DFT results

r2SCAN run on VFeRuAl (P4/nmm) finished: unit cell volume = 103.8 Å³, number of formula units Z = 2
PET-OMat-S (machine-learned potential) run on Ni₇PdPtFe₃ (#69) finished: unit cell volume = 1143 Å³, number of formula units Z = 8
PBE run on ZnGdCsTe₃ (#63) finished: unit cell volume = 920.2 Å³, number of formula units Z = 4, volume per atom = 38.34 Å³
PBEsol run on CsCl-type MgSc finished: unit cell volume (Z = 1) = 45.26 Å³, volume per atom = 22.63 Å³
PBEsol run on Al₅NiCo₄ (#123) finished: unit cell volume (Z = 1) = 113.5 Å³, volume per atom = 11.35 Å³
PET-OMat-S+D3(BJ) (machine-learned potential) run on In₅AlAs₃Bi₃ (#156) finished: unit cell volume = 388.2 Å³, number of formula units Z = 1
PBE run on Sc₂HgS₄ (#111) finished: unit cell volume (7 atoms) = 189.5 Å³
r2SCAN run on Al₂FeMnYC (#47) (remark: doubtful: the cell isn't fully relaxed) finished: unit cell volume = 84.01 Å³, number of formula units Z = 1